First-principles data

Q: What does DFT (r2SCAN) give for Al3PtSc2 in R-3m?
A: The 400–700 nm absorption cross section per volume of a sphere in water in the small-particle limit is 23 μm²/μm³ and the 700–1350 nm absorption cross section per volume of a sphere in water in the small-particle limit is 5.6 μm²/μm³.